Simulation summary

compound & space group & case & method & remark & formation energy with the Fermi level at midgap [eV] \\
\hline
scheelite-type TcKO4 & - & Ba_K, Δμ at the growth limit of lowest defect ΔHf & r²SCAN with HSE06 band edges & further charges may be stable; Its formation energy is below zero at every Fermi level, so either the crystal takes up this defect in bulk, or a competing phase that would limit it isn't listed & -1.42 \\
orthorhombic MgSiP2 & Pna2_1 & As_Si, Δμ at the growth limit of lowest defect ΔHf & r²SCAN with HSE06 band edges & - & 1.35 \\